First-principles data

Formula	Space group	Method	Result
HfTl2O3	P21/m	DFT-r2SCAN	unit cell volume (Z = 2) 269.2 Å³
Rb2GeCl4	P21212	r²SCAN+rVV10	unit cell volume (14 atoms) 450.4 Å³
PdIrMnTi	P42/mmc	MS1	unit cell volume (Z = 2) 115.4 Å³
ordered ZnS0.25Se0.25Te0.5	R3m	DFT-PBEsol	unit cell volume (hexagonal axes, 24 atoms) 582.4 Å³
SbPoCl	P63mc	r²SCAN+rVV10	volume of the conventional unit cell 190.7 Å³; number of atoms in the cell 6
Sn2H3Br	Cmcm	rVV10	cell volume V 453.2 Å³; number of atoms in the cell 24
RuOCl3	P42/mnm	r²SCAN+rVV10	unit cell volume (Z = 4) 405.0 Å³
Ag2Cs3Cl2Br3	I4/mmm	DFT-r2SCAN	volume of the unit cell 748.5 Å³; number of atoms in the cell 20; volume per atom 37.42 Å³